Ba dissolved in Al at 900 K by r2SCAN -> free energy of segregation to grain boundaries -2.14 eV, segregation energy at the deepest site -3.55 eV, volume added per dissolved atom 32.8 Å³
Au in Ir at 800 K by r2SCAN -> free energy of segregation to grain boundaries -0.674 eV, segregation energy at the deepest site -1.078 eV, volume added per dissolved atom 2.933 Å³
P dissolved in Cu at 400 K by r2SCAN -> free energy of segregation to grain boundaries -0.913 eV, segregation energy at the deepest site -1.05 eV, volume added per dissolved atom 1.30 Å³